DFT results

Formula; Symmetry; Functional; Result
CdHgZn3Se5; Imm2; Stillinger-Weber (force field); lowest zone-center optical phonon frequency (negative if imaginary) 42.30 cm⁻¹
tetragonal Ir2 Pt1 Rh9; P4/mmm, tetragonal; DFT-r2SCAN; "Rh-4d N(EF) per eV per Rh atom 1.17; Ir-5d N(EF) per eV per Ir atom 1.09; Pt-5d N(EF) per eV per Pt atom 0.79"